Task: estimate the GFN1-xTB (tight binding) result for tetragonal CoNiSi<sub>4</sub> [P4/mmm].
Answer: energy relative to the composition-weighted average of CoSi<sub>2</sub> and NiSi<sub>2</sub> in their Fm-3m forms -9.236 meV atom⁻¹